DFT results

At the r²SCAN level, AsKO$_{8}$P$_{2}$ (C2/m) shows a computed energy band gap of 3.60 eV.